Computed values

DFT-r2SCAN gives ZnP4O11 in P2_1/c a mean Bader charge on zinc atoms of 1.54 e, a mean Bader charge on phosphorus atoms of 3.88 e and a mean Bader charge on oxygen atoms of -1.55 e. r2SCAN+rVV10 with HSE06 band edges predicts that monolayer WSe2/Al(100) (remark: this method failed a lab check: a barrier's change between two contacts, against spectra) has an electron Schottky barrier of 0.849 eV and a hole Schottky barrier of 0.90 eV. HISS gives Cs2MnBr4 in I4/mmm (remark: not the ground state) a me* of 0.37 m_e. When MgS (Fm-3m) is measured, the cohesive energy is 4 eV per atom (from formation heats). When MgS (cubic, Fm-3m) is measured, the density is 2.68 g/cm³ (theoretical density). r2SCAN+rVV10 gives zinc blende MgS a D_calc of 2.08 g/cc, an energy above the convex hull of competing phases of 58 meV per atom and a cohesive energy of 4.09 eV/atom. DFT-PBEsol predicts that Ca3Sn (10-11) in P6_3/m (12.4 Å film) has a work function of 3.27 eV. r2SCAN shifted to the HSE06 gap gives Ce2ThS5 in Pnma a calculated energy difference ΔE (absorption onset minus band gap) of 0.05 eV, an energy at which direct absorption first reaches 10 per micrometre of 3.83 eV, an optical absorption coefficient for vertical transitions at a wavelength of 589 nm of 0.00 per μm and an ideal PCE at 0.5 μm absorber thickness (direct transitions only) of 15.4 %. r2SCAN with spin–orbit coupling gives p-type transport in SrZrGeO5 in C2/c a thermoelectric power (TEP) at room temperature with doping of 1e+18 per cubic centimetre of 701 μV K⁻¹, a thermoelectric power (TEP) at room temperature with doping of 1e+19 per cubic centimetre of 503 μV K⁻¹, a thermoelectric power (TEP) at room temperature with doping of 1e+20 per cubic centimetre of 304 μV K⁻¹ and a thermoelectric power (TEP) at room temperature with doping of 1e+21 per cubic centimetre of 99 μV K⁻¹. RPBE gives wurtzite GaAs (remark: +0.97 eV on another face) an energy of hydrogen adsorption with the revised Perdew–Burke–Ernzerhof (RPBE) functional of 0.76 eV. r2SCAN+rVV10 gives AgSbTe in C2/m a nearest-neighbour Ag–Sb distance of 2.75 Å and a nearest-neighbour Ag–Te distance of 2.76 Å. DFT-r2SCAN predicts that an isolated Ag impurity in L12 Ni3Pt in Pm-3m (remark: it replaces Pt) has a solution energy E_sol at solute saturation of 0.83 eV and a ΔV on adding the solute of 1.8 Å³ per solute atom. DFT-r2SCAN gives KUO2S in P4mm a me* of 5.80 m_e. r2SCAN+rVV10 gives an excess electron self-trapped as a small polaron in Sr3AlP3 in Cmce (remark: no self-trapped carrier was found) an EST of 0.00 eV. r2SCAN+rVV10 gives Rb3BiPu2Se6 in C2/m a convex hull distance ΔE_hull of 0.0 meV per atom, a cohesive energy of 3.91 eV/atom and a D_calc of 6.22 g/cc. DFT-r2SCAN predicts that Ca2AuZn in P2_1/m has a daylight transmittance of a 10 nm film of 51 %, a width of the energy range where the principal components of Re ε differ in sign of 0.00 eV and a ⟨ε2^inter⟩ (800–2500 nm) of 29. rev-vdW-DF2 predicts that Ti2S2SeTe in Cm (at 1 GPa) has a mean atomic volume of 21.1 Å³/atom. r2SCAN+rVV10 predicts that amorphous Bi2O3-doped TiO2 (9.3 mol% Bi2O3) (remark: a learned potential made the glass) has a material density of 5.03 g/cc. r2SCAN+rVV10 shifted to the HSE06 gap predicts that Rb2PbNp2Se6 in C2/m has a calculated energy difference ΔE (absorption onset minus band gap) of 0.15 eV, an energy at which direct absorption first reaches 10 per micrometre of 2.79 eV, an optical absorption coefficient for vertical transitions at a wavelength of 589 nm of 4.3 per μm and an ideal PCE at 0.5 μm absorber thickness (direct transitions only) of 22.1 %. DFT-r2SCAN gives HfFeNi4 in F-43m a DOS at the Fermi level of 0.42 per eV per atom. DFT-HSE06 predicts that a Nb_Ti center in amorphous Sr0.2Ti0.2O0.6 (mean over sites) (remark: this method failed its lab check; a learned potential made the glass) has a trap level Et − Ev (+/0) of 3.97 eV and a trap depth Ec − Et (+/0) of 0.84 eV. DFT-r2SCAN gives SrMg2Sn2 in P2_1/m a wavelength of the dip in R(λ) of 730 nm and a reflectance at the dip of 46 %. DFT-r2SCAN predicts that Ca2BeSi2O7 in P-421m has a density of states effective mass for electrons of 0.52 m_e, a CB effective density of states at room temperature of 9.4e+18 per cm³, an energy separation to the next conduction band of 1.29 eV, a hole effective mass mp* of 4.1 m_e, an effective hole mass for density of states calculations of 12 m_e and a 300 K effective density of valence-band states NV of 1e+21 per cm³. r2SCAN+U gives FeGa2VO6 in C2/c an elastic stiffness constant C46 of 7.9 GPa. r2SCAN+D3(BJ) predicts that C3H20N4O10 in Fmm2 has a me* of 0.63 m_e. DFT-r2SCAN gives Pr2SnS5 in Pbam (at 600 K) an intragrain lattice thermal conductivity along a for a grain size of 100 nm of 0.69 W/mK, a b-axis κph within one 100 nm crystallite of 0.94 W/mK and a lattice thermal conductivity along the c axis within a single 100 nm grain of 1.4 W/mK. Measurements on CaTe (Fm-3m) find a = 6.34 Å (rock-salt, 298 K). LAK gives rock salt CaTe in Fm-3m an a of 6.454 Å. DFT-r2SCAN gives Cs2ReClF6 in C2/m a convex hull distance ΔE_hull of 44 meV per atom, a cohesive energy of 4.10 eV/atom, a D_calc of 4.49 g/cc and an energy of formation including the spin-orbit interaction of -2.548 eV/atom. r2SCAN with HSE06 band edges predicts that a V_Ga center in stannite-type CuZn2GaS4 has a trap level Et − Ev (2−/3−) of 1.88 eV and a trap depth Ec − Et (2−/3−) of 0.75 eV. MACE-MPA-0 (machine-learned potential) gives Hf3TiCN3 in Pmmm a bulk modulus B0 of 284 GPa. r2SCAN+rVV10 gives Ca3LaTe4 in Cmmm an elastic stiffness constant C11 of 79.6 GPa, an elastic stiffness constant C12 of 13.4 GPa, an elastic stiffness constant C13 of 44.8 GPa, an elastic stiffness constant C22 of 110 GPa, an elastic stiffness constant C23 of 13.5 GPa and an elastic stiffness constant C33 of 80.3 GPa. PBE0 predicts that the (Al_Si + F_i) complex in low quartz (SiO2) (remark: Al_Si–F_i can rearrange into a lower defect; F_i can rearrange into a lower defect) has a binding energy Eb (Al_Si^- + F_i^0 ⇌ (Al_Si–F_i)^-, energy released on pairing) of 0.45 eV and a binding energy Eb (Al_Si^- + F_i^- ⇌ (Al_Si–F_i)^2-, energy released on pairing) of -1.04 eV. DFT-r2SCAN gives GaPSe2S2 (001) in P222 a surface energy per unit area of 0.03 J/m^2. r2SCAN+U predicts that Cu2CoO4 in Fd-3m has a nearest-neighbour Co–O distance of 1.93 Å and a nearest-neighbour Cu–O distance of 1.98 Å.